{"formula": "NaCa2IO6", "sg": "P21/c", "case": "interstitial O, in equilibrium with the phases into which the crystal would decompose", "xc": "r²SCAN with HSE06 band edges", "defect formation energy at the valence band maximum (q = 0) [eV]": 2.59, "defect formation energy at the valence band maximum (q = -1) [eV]": 6.46, "defect formation energy at the valence band maximum (q = -2) [eV]": 10.49}
{"formula": "tetragonal rutile tin dioxide", "case": "tin self-interstitial", "xc": "r²SCAN with HSE06 band edges", "remark": "further charges may be stable", "transition level (3+/4+) above Ev [eV]": 2.48, "transition level (3+/4+) below Ec [eV]": 0.36, "donor level (0/+) above Ev [eV]": 2.82}
{"formula": "Ti6PdGe", "sg": "Pm-3", "xc": "r²SCAN", "real part ε1 of the complex permittivity for 633 nm light": -12, "ε2 at 633 nm": 17}
{"formula": "Mg2CoWO6", "sg": "P21/c, No. 14", "xc": "r²SCAN+U", "electron mass in a direction 23° away from the perpendicular to the b–c plane [m₀]": 3.0, "electron effective mass along [010] [m₀]": 3.4, "electron effective mass at 4° from [10−1] [m₀]": 10}
{"formula": "NbMo2", "sg": "Cmcm, No. 63", "xc": "TM", "DOS near EF (about ±0.2 eV) [states/eV per atom]": 0.508}
{"formula": "Cu5Au2Zn4", "sg": "C2/m, No. 12", "xc": "r²SCAN", "calculated E_gap with SO coupling [eV]": 0.00}
{"formula": "Ca3IrO5", "sg": "Pmma", "xc": "r²SCAN", "remark": "the magnetic order is undecided", "net magnetization [Bohr magnetons per atom]": 0.00}
{"formula": "Pd3TlH", "sg": "Pm-3m", "case": "electrons", "xc": "r²SCAN + SOC", "remark": "The undoped crystal's own electrons and holes change the coefficient by 10 μV/K or more up to 10²¹ per cm³ at 300 K, up to 10²¹ at 600 K and up to 10²¹ at 900 K, and the second set's often at heavier doping and lower temperature too. Those values, of which some even have their sign reversed, hang on the overlap, and on giving electrons and holes the same relaxation time. r2SCAN can close a real gap. HSE06 gives these bands no gap", "Seebeck coefficient S at T = 300 K and doping concentration 1e+18 cm⁻³ [uV/K]": 9, "Seebeck coefficient S at T = 300 K and doping concentration 1e+19 cm⁻³ [uV/K]": 8, "Seebeck coefficient S at T = 300 K and doping concentration 1e+20 cm⁻³ [uV/K]": 8, "Seebeck coefficient S at T = 300 K and doping concentration 1e+21 cm⁻³ [uV/K]": 7}
{"formula": "CoNi2AuAl4", "sg": "R-3m, No. 166", "xc": "r²SCAN", "D(EF) with spin-orbit interaction [per eV per atom]": 0.26}
{"formula": "SrAgBi", "sg": "R-3m, No. 166", "case": "(11-20) surface plane, slab thickness = 7.5 Å", "xc": "SevenNet-0 (machine-learned potential)", "surface energy per unit area [J/m^2]": 0.44}
{"formula": "Ti4SbN2S", "sg": "P-6m2", "xc": "optB88-vdW", "average volume per atom [Å³/atom]": 13.5}
{"formula": "ordered PdGa0.75Al0.25", "sg": "R3, No. 146", "xc": "r²SCAN", "lightness (L*)": 81, "CIE 1976 a* coordinate": -4, "CIELAB b*": 5, "chroma C*": 6}